| Crystal | Space group | Method | Specific heat at constant volume at 298 K [J/g·K] |
|---|---|---|---|
| NiRhF6 | R-3 | r²SCAN+U | 0.589 |
| GaAl₂Sb₃ | Cc | r²SCAN+rVV10 | 0.282 |
| SrLa₂O₄ | Fd-3m | r2SCAN meta-GGA | 0.357 |
| CdZn2Te3 | Cc | r²SCAN+rVV10 | 0.231 |